* rock-salt AgF (space group Fm-3m): r²SCAN threshold photon energy ħω_ib for interband absorption 1.65 eV, absorptance averaged over the solar spectrum in the opaque limit 86 %, daylight transmission at 10 nm thickness 80 %, mean ε2 over 800–2500 nm (interband only, no Drude term) 0.04
* RuAl2 (space group I4/mmm, No. 139): r²SCAN threshold photon energy ħω_ib for interband absorption 0.61 eV, absorptance averaged over the solar spectrum in the opaque limit 56 %, daylight transmission at 10 nm thickness 29 %, width of the photon-energy range with hyperbolic dispersion 0.00 eV, mean ε2 over 800–2500 nm (interband only, no Drude term) 4.3